## ZnSbO2Br [No. 11]
r²SCAN+rVV10 shifted to the HSE06 gap results
n(0): 2.09
optical permittivity ε_opt: 4.35
real part of the complex refractive index at 589 nm: 2.16
Δn(λ → ∞): 0.060
Δn(589 nm): 0.064
reciprocal dispersive power: 21

## ordered SiTe1.5S0.5 [No. 8]
r²SCAN+rVV10 shifted to the HSE06 gap results
n(0): 2.57
optical permittivity ε_opt: 6.59
real part of the complex refractive index at 589 nm: 2.88
Δn(λ → ∞): 0.416
Δn(589 nm): 0.553
E_onset (direct absorption, α = 1/μm): 2.06 eV

## BaAuNpO6 [No. 5]
r²SCAN shifted to the HSE06 gap results
n(0): 2.11
optical permittivity ε_opt: 4.47
real part of the complex refractive index at 589 nm: 2.23
Δn(λ → ∞): 0.244
Δn(589 nm): 0.268
E_onset (direct absorption, α = 1/μm): 2.67 eV

## Cs2NaAgF6 [No. 225]
r²SCAN shifted to the HSE06 gap results
n(0): 1.67
optical permittivity ε_opt: 2.78
real part of the complex refractive index at 589 nm: 1.72
reciprocal dispersive power: 13
E_onset (direct absorption, α = 1/μm): 2.91 eV
calculated offset of the absorption onset above the band gap: 0.09 eV

## TlPuCl6 [No. 148]
r²SCAN+rVV10 shifted to the HSE06 gap results
n(0): 2.45
optical permittivity ε_opt: 6.02
real part of the complex refractive index at 589 nm: 2.08
Δn(λ → ∞): 0.021
Δn(589 nm): 0.066
E_onset (direct absorption, α = 1/μm): 0.61 eV

## Cs2MoBr5Cl [Fmm2]
r²SCAN+U+rVV10 shifted to the HSE06 gap results
n(0): 2.03
optical permittivity ε_opt: 4.14
real part of the complex refractive index at 589 nm: 2.13
Δn(λ → ∞): 0.146
Δn(589 nm): 0.222
E_onset (direct absorption, α = 1/μm): 1.67 eV

## Ba2Tb2Cu2Ti2O11 [No. 123]
r²SCAN shifted to the HSE06 gap results
n(0): 2.23
optical permittivity ε_opt: 4.99
real part of the complex refractive index at 589 nm: 2.35
Δn(λ → ∞): 0.209
Δn(589 nm): 0.307
reciprocal dispersive power: 12

## Na3HgF7 [No. 8]
r²SCAN shifted to the HSE06 gap results
n(0): 2.19
optical permittivity ε_opt: 4.79
real part of the complex refractive index at 589 nm: 2.00
Δn(λ → ∞): 0.660
Δn(589 nm): 0.435
E_onset (direct absorption, α = 1/μm): 1.16 eV